Simulation summary

When CrOF in #59 (start: r²SCAN) is calculated with G₀W₀@r²SCAN, the QP gap E_g from r2SCAN-based G0W0 is 3.75 eV, the minimum spin-conserving direct band gap (r2SCAN+G0W0) is 3.75 eV, the CBM exchange splitting ΔE_ex (G₀W₀/r²SCAN) is 0.00 eV and the VBM spin splitting from G0W0 with an r2SCAN starting point is 0.00 eV.